Calculated properties

r2SCAN+rVV10 gives ZnPb2I6 in C2/m a harmonic average of the effective mass of holes over crystal directions of 0.805 m_0.
mBJ gives AuGaTeSe in I212121 (remark: doubtful: the gap is so narrow that the bands may be inverted) a harmonic average of the effective mass of holes over crystal directions of 0.109 m_0.
HSE gives Li2PbF6 in R3 (remark: doubtful) a harmonic average of the effective mass of holes over crystal directions of 4.978 m_0.
rVV10 gives AuCdI3 in C2/m (remark: doubtful) a harmonic average of the effective mass of holes over crystal directions of 1.106 m_0.
GAM predicts that Sr6SbP5 in P31m (on the lattice of Ca6SbP5) has a harmonic average of the effective mass of holes over crystal directions of 0.527 m_0.
r2SCAN+D3(BJ) predicts that CH8N4O4Se in P-1 (in the unit cell of CH8N4O4S) (remark: doubtful) has a harmonic average of the effective mass of holes over crystal directions of 4.973 m_0.
v2-sregTM predicts that NaO2Br in C2/c has a harmonic average of the effective mass of holes over crystal directions of 3.579 m_0.
r²SCAN gives Cs4AuCuAs2 in C2/m a harmonic average of the effective mass of holes over crystal directions of 1.070 m_0.
LDA gives Nb3TeCl7 in P3m1 a harmonic average of the effective mass of holes over crystal directions of 4.553 m_0.
HSE06+D3 predicts that a sheet of AlCl3 in R-3 (1 layer) (remark: doubtful) has a harmonic average of the effective mass of holes over crystal directions of 1.934 m_0.
r²SCAN gives SrCd2H6 in P-31m a harmonic average of the effective mass of holes over crystal directions of 0.487 m_0 and a highest Γ-point phonon frequency of the simulation cell of 1299 1/cm.
LAK gives Fr2TeCl6 in Fm-3m (under biaxial strain of +2.4% in the (110) plane) (remark: doubtful) a harmonic average of the effective mass of holes over crystal directions of 2.211 m_0.
r²SCAN predicts that NiNa2Mn2O6 in R3 (on the lattice of NiAg2Mn2O6) (remark: doubtful) has a harmonic average of the effective mass of holes over crystal directions of 6.320 m_0.
rVV10 predicts that C2H6Cl5SeTa in Cmc21 (at 1 GPa) has a harmonic average of the effective mass of holes over crystal directions of 3.018 m_0.
r2SCAN+SOC predicts that BaCuAs in P213 has a harmonic average of the effective mass of holes over crystal directions of 0.864 m_0.
GGA-PBEsol predicts that Ca2LaYAg2Te6 in C2/m has a harmonic average of the effective mass of holes over crystal directions of 0.348 m_0, a shear modulus (VRH average) of 19.19 GPa, a Young's modulus (Voigt–Reuss–Hill average) of 49.68 GPa, a highest Γ-point phonon frequency of the simulation cell of 168.5 1/cm, an E_mix (ref. CaLaAgTe3 and CaYAgTe3, both Cmcm) of -1.006 meV per atom and a polycrystalline Poisson's ratio ν (Hill average) of 0.294.
GGA-PBEsol predicts that SrLa2HfO6 in R-3 has a harmonic average of the effective mass of holes over crystal directions of 1.677 m_0, a shear modulus (VRH average) of 52.67 GPa, a Young's modulus (Voigt–Reuss–Hill average) of 134.3 GPa, a c11 of 217.1 GPa and a c12 of 98.78 GPa.
GGA-PBEsol gives NaLiPbGeBr6 in R3 a harmonic average of the effective mass of holes over crystal directions of 0.602 m_0.
GGA-PBEsol predicts that BeZnGe2As4 in I-4 has a harmonic average of the effective mass of holes over crystal directions of 0.124 m_0, a shear modulus (VRH average) of 46.18 GPa, a Young's modulus (Voigt–Reuss–Hill average) of 114.1 GPa, a c11 of 114.4 GPa and a c12 of 50.70 GPa.
GGA-PBEsol gives Mg2LaZnAs3 in P63/mmc a harmonic average of the effective mass of holes over crystal directions of 0.155 m_0.
r²SCAN predicts that In2S3 in Cc ([010] axis strained by -4.5%, remaining dimensions unchanged) has a harmonic average of the effective mass of holes over crystal directions of 0.811 m_0, a strain energy Es of 8.203 meV per atom and a uniaxial stress σ (positive in tension) of -2.263 GPa.
r²SCAN predicts that Rb2SbSeCl5 in I4mm (remark: doubtful: the gap is so narrow that the bands may be inverted) has a harmonic average of the effective mass of holes over crystal directions of 0.802 m_0.
GGA-PBEsol predicts that InGa3P2Sb2 in C2 has a harmonic average of the effective mass of holes over crystal directions of 0.086 m_0, a shear modulus (VRH average) of 35.92 GPa, a Young's modulus (Voigt–Reuss–Hill average) of 90.44 GPa, a polycrystalline Poisson's ratio ν (Hill average) of 0.259 and an empirically estimated Vickers hardness of 5.424 GPa.
r²SCAN predicts that SrTeF6 in Fm-3m has a harmonic average of the effective mass of holes over crystal directions of 1.231 m_0.